{"compound": "NaCl-type ThP(100)/cubic TiW(100) [bcc (100)] interface", "method": "r2SCAN+rVV10", "work of separation per unit area [J/m^2]": 2.46, "shortest interatomic distance across the interface [angstrom]": 2.50, "work function of the film minus that of the substrate [eV]": -0.94}